{"formula": "orthorhombic GaO", "sg": "Imm2", "case": "uniaxially strained by -0.5% along [010]", "xc": "r2SCAN", "remark": "without LO-TO splitting", "top zone-centre optical mode [cm^-1]": 645}
{"formula": "monoclinic LaSc3(BO3)4", "sg": "C2/c", "xc": "r2SCAN", "electron effective mass at 4° from [10−1] [m0]": 30, "electron effective mass at 22° from [101] [m0]": 42}
{"formula": "Pd6Cu2Sn", "sg": "C2/m", "xc": "r2SCAN", "number of electrons in occupied 5p states per Sn atom": 2.6, "centroid of the occupied Sn 5p PDOS (EF = 0) [eV]": -4.35}
{"formula": "orthorhombic Mg3ZnIn3", "sg": "Cmmm", "xc": "r2SCAN", "worst-axis ρ0λ [×10⁻¹⁶ Ω m²]": 14.8}